First-principles data

Li₂BaCaH₆ (No. 146) | DFT-r2SCAN | net spin moment 0.00 Bohr magnetons per atom
Mg₆PdCu₂ (No. 139) | DFT-r2SCAN | net spin moment 0.00 Bohr magnetons per atom
RbKSrWO5 (C2/m) | DFT-r2SCAN | net spin moment 0.00 Bohr magnetons per atom
ZrS₂Br₂ (No. 2) | HSE06+D3 | net spin moment 0.00 Bohr magnetons per atom
Cs3BO3 (P63/m) | DFT-PBE | net spin moment 0.00 Bohr magnetons per atom
WMoCr₂Rh₆ (No. 11) | DFT-r2SCAN | net spin moment 0.00 Bohr magnetons per atom
CoNiAl2 (P4/mmm) | DFT-r2SCAN | net spin moment 0.30 Bohr magnetons per atom
NaSr2SbO (P4/mmm) | DFT-r2SCAN | net spin moment 0.00 Bohr magnetons per atom